formula & symmetry & functional & atomic volume [Å3/atom] \\
\hline
Au$_{4}$Mn$_{2}$Li$_{3}$ & C2/m, no. 12 & HSE & 16 \\
Pd$_{7}$Se$_{4}$ & P$\bar{4}$3m, no. 215 & r²SCAN & 19 \\
TaNb$_{6}$Ir & Cmmm, no. 65 & r²SCAN & 17 \\
Na$_{2}$SrNpF$_{8}$ & I$\bar{4}$m2, no. 119 & r2SCAN+U & 14 \\
NaAlSeS & I2$_{1}$2$_{1}$2$_{1}$, no. 24 & r²SCAN & 24 \\
Sr2ZrO2Se2 & I4/mmm & SevenNet-0 (machine-learned potential) & 21 \\
Nb$_{6}$PdRh & Pm$\bar{3}$, no. 200 & DFT-LDA & 16 \\
TaZrCN & R3m & GGA-PBEsol & 11 \\
SrCa2In6O12 & P-6 & HSE & 13 \\
Ga$_{5}$Ge & Cmmm, no. 65 & r²SCAN & 18 \\
HfTiPd2W2 & Imm2 & mBEEF & 17 \\
Pt2TiO6 & P-31m & r²SCAN & 11 \\